Calculated properties

- HgCd₂Te₃ in I4̄m2: Stillinger-Weber (force field) unit cell volume (Z = 2) 406.6 Å³
- InTe in R3m: SevenNet-l3i5+D3(BJ) (machine-learned potential) unit cell volume (hexagonal axes, 12 atoms) 419.3 Å³
- AgSbO₃ in P4/mbm: DFT (LDA) unit cell volume (Z = 2) 120.3 Å³
- Al₄Pd₂Cu in Cmmm: r2SCAN+SOC cell volume V (14 atoms) 210.6 Å³, volume per atom 15.04 Å³
- Ca₄Ba₃Li in R3̄m: DFT-r2SCAN conventional cell volume (hexagonal axes, 24 atoms) 1168 Å³, volume per atom 48.68 Å³
- BeZrB in P6̄m2: DFT-PBE conventional cell volume 35.16 Å³, number of formula units Z 1
- Ho₂C₂Te in C2/c: DFT-r2SCAN volume of the unit cell 394.4 Å³, number of atoms in the cell 20
- Zr₃SSe₂Te₃ in P3m1: BEEF-vdW cell volume V 267.5 Å³, number of atoms in the cell 9
- AlKO₂ in P3̄m1: PET-MAD-S 1.6 (machine-learned potential) volume of the conventional unit cell 45.03 Å³, number of atoms in the cell 4, volume per atom 11.26 Å³
- CuNi₂Sb₂ in P6̄m2: DFT-r2SCAN unit-cell volume 81.75 Å³, number of formula units Z 1
- SnZnSc₂O₆ in P6̄m2: DFT-PBEsol cell volume (Z = 1) 119.7 Å³
- AgZnZr₆ in Pm3̄: r2SCAN+SOC volume of the unit cell 167.9 Å³, number of formula units Z 1